Computed values

At the DFT-PBE level, TiZr2N3 (P-3m1) shows a unit-cell volume (6 atoms) of 67.79 Å³. At the SCAN+rVV10 level, LiZnSn (F4̄3m) shows a volume of the unit cell (12 atoms) of 223.4 Å³. According to PET-MAD-S 1.6 (machine-learned potential), cubic zinc(II) sulfide has a unit cell volume (Z = 4) of 156.6 Å³. At the DFT-r2SCAN level, Sr₄CuO₅ (I4̄) shows a volume of the conventional unit cell of 314.6 Å³ and a number of formula units Z of 2. According to DFT-PBEsol, LiLaTiO4 (P4/nmm) has a volume of the unit cell of 169.2 Å³ and a number of formula units Z of 2. At the RPBE level, H-phase Ti₂CS shows a volume of the conventional unit cell (Z = 2) of 102.7 Å³ and a volume per atom of 12.84 Å³. At the DFT-r2SCAN level, Ca₃HgO₄ (R3̄) shows a cell volume V (hexagonal axes) of 2334 Å³ and a number of formula units Z of 21. At the DFT-HSE06 level, Rb₂MgCrH₆ (P3̄m1) shows a unit-cell volume of 161.0 Å³ and a number of formula units Z of 1.